DFT results

r2SCAN meta-GGA run on orthorhombic CrLaS3 (Pnma) finished: vib. entropy (50 K) = 9.5 J/(mol K), vib. entropy (100 K) = 38.0 J/(mol K), vib. entropy (200 K) = 96.0 J/(mol K), vib. entropy (298 K) = 139.0 J/(mol K), vib. entropy (600 K) = 221.5 J/(mol K), vib. entropy (1000 K) = 284.5 J/(mol K)
PBEsol+DMFT run on trigonal MnCo (P3m1) finished: Sommerfeld parameter γ = 13.404 mJ/(mol K²)
r2SCAN meta-GGA run on orthorhombic FeMnY (Imma) finished: E_above_hull = 120 meV per atom, atomisation energy per atom = 3.94 eV/atom, Fermi-level density of states = 1.20 per eV per atom, unrenormalized Sommerfeld coefficient γ0 = 8.46 mJ/(mol K²), mass density = 6.02 g cm⁻³
r²SCAN+rVV10 run on a-Pb0.45Nb0.27Hf0.2Bi0.08O1.65 (remark: a learned potential made the glass) finished: vibrational entropy S_vib at 300 K = 3.19 k_B per atom, ZPE = 56.7 meV per atom
r2SCAN meta-GGA run on monoclinic Au5Ag6 (C2/m) finished: E_above_hull = 58 meV per atom, atomisation energy per atom = 3.14 eV/atom, Fermi-level density of states = 0.26 per eV per atom, unrenormalized Sommerfeld coefficient γ0 = 6.7 mJ/(mol K²), mass density = 13.64 g cm⁻³, spin-orbit-corrected formation energy per atom = -0.016 eV/atom
r2SCAN meta-GGA run on NbV5Sn2 (P-4m2) finished: E_above_hull = 37 meV per atom, atomisation energy per atom = 4.66 eV/atom, Fermi-level density of states = 0.79 per eV per atom, unrenormalized Sommerfeld coefficient γ0 = 14.96 mJ/(mol K²), mass density = 7.50 g cm⁻³, spin-orbit-corrected formation energy per atom = -0.123 eV/atom
r2SCAN meta-GGA run on Cr2HfS4 (C2/m) finished: CV at 50 K = 32.9 J/(mol K), CV at 100 K = 88.2 J/(mol K), CV at 200 K = 142.1 J/(mol K), CV at 298 K = 158.2 J/(mol K), CV at 600 K = 170.1 J/(mol K), CV at 1000 K = 172.9 J/(mol K)
r²SCAN, harmonic, at constant volume run on AcHO (R-3m) finished: isochoric heat capacity at 298 K from r2SCAN harmonic lattice dynamics = 52.5 J/(mol K)